Calculated properties

TaW2TiSi4 in Pmm2 | PBEsol | lowest optical phonon frequency at Γ (imaginary shown as negative) 41.34 cm^-1
CoV2 in I4/mcm | vdW-DF-cx | lowest optical phonon frequency at Γ (imaginary shown as negative) 163.7 cm^-1
TaNb2VC4 in Pmm2 | PBEsol | lowest optical phonon frequency at Γ (imaginary shown as negative) 117.9 cm^-1
Y3Au2In in P4/mmm, +2% biaxial strain in the (100) plane, other dimensions held | r2SCAN | lowest optical phonon frequency at Γ (imaginary shown as negative) 37.72 cm^-1
HfSi3CGe3 in R3m | PBEsol | lowest optical phonon frequency at Γ (imaginary shown as negative) 49.04 cm^-1
Cd4HgZnS6 in P3m1 | MACE-MPA-0 (machine-learned potential) | lowest optical phonon frequency at Γ (imaginary shown as negative) 21.81 cm^-1
AgGeSeS2 in C2/m, under biaxial strain of +1.5% in the (001) plane | rVV10 | lowest optical phonon frequency at Γ (imaginary shown as negative) 25.71 cm^-1
β-Co2As2O7 in C2/m | HISS | lowest optical phonon frequency at Γ (imaginary shown as negative) -405.1 cm^-1
Ag3Ir2 in R-3m | HSE06 | lowest optical phonon frequency at Γ (imaginary shown as negative) 35.51 cm^-1
Pb2Zn2CaBa in P-3m1 | HSE06 | lowest optical phonon frequency at Γ (imaginary shown as negative) 33.77 cm^-1
RuNb2 in P-3m1, at a pressure of 6 GPa | HISS | lowest optical phonon frequency at Γ (imaginary shown as negative) 200.8 cm^-1
TiMnF6 in R-3, keeping the MnNiF6 lattice | PET-OMat-S (machine-learned potential) | lowest optical phonon frequency at Γ (imaginary shown as negative) 127.4 cm^-1
AuNiTe in F-43m | vdW-DF3-opt1 | lowest optical phonon frequency at Γ (imaginary shown as negative) 99.56 cm^-1
Al5Mo in Amm2 | HSE06 | lowest optical phonon frequency at Γ (imaginary shown as negative) 134.8 cm^-1
Li2NaSb in R3m | PBEsol (remark: doubtful) | lowest optical phonon frequency at Γ (imaginary shown as negative) 108.6 cm^-1
AgCa4As in P2/m | rVV10 | lowest optical phonon frequency at Γ (imaginary shown as negative) 39.49 cm^-1
GaZnMn in P4/nmm | r2SCAN | lowest optical phonon frequency at Γ (imaginary shown as negative) 90.31 cm^-1
Ga2In3As5 in R3m | PBEsol | lowest optical phonon frequency at Γ (imaginary shown as negative) 32.80 cm^-1 | lattice thermal conductivity at room temperature, averaged over x, y and z 13.84 W/mK | in-plane (⊥ c) lattice thermal conductivity at room temperature 14.74 W/mK | isotopically pure lattice thermal conductivity κ_pure at room temperature, averaged over x, y and z 13.90 W/mK
InZrLu2 in P4/mmm | PBEsol | lowest optical phonon frequency at Γ (imaginary shown as negative) 80.18 cm^-1
PdNiCo2Zr8 in P422 | r2SCAN | lowest optical phonon frequency at Γ (imaginary shown as negative) 75.36 cm^-1
Al3Ga2N5 in R3m | r2SCAN | lowest optical phonon frequency at Γ (imaginary shown as negative) 99.44 cm^-1 | lattice thermal conductivity at room temperature, averaged over x, y and z 133.1 W/mK | in-plane (⊥ c) lattice thermal conductivity at room temperature 160.9 W/mK | isotopically pure lattice thermal conductivity κ_pure at room temperature, averaged over x, y and z 142.4 W/mK
PtK2P2 in Cmcm | MACE-MPA-0+D3(BJ) (machine-learned potential) (remark: doubtful: it relaxed to a cell whose proportions differ from the given one's by over 8%) | lowest optical phonon frequency at Γ (imaginary shown as negative) 45.98 cm^-1
HgNaKTe2 in I-4m2 | WC | lowest optical phonon frequency at Γ (imaginary shown as negative) 57.25 cm^-1
Mg5CaAs4 in P-3m1, under biaxial strain of -4.5% in the (10-10) plane | HSE06 | lowest optical phonon frequency at Γ (imaginary shown as negative) 71.82 cm^-1